Simulation summary

Formula  Case  Method  Binding energy per unit area between the two layers [J/m²]
lutetium oxybromide (LuOBr)  2D sheet, bilayer, 0° twist, Br atop O  rVV10  0.293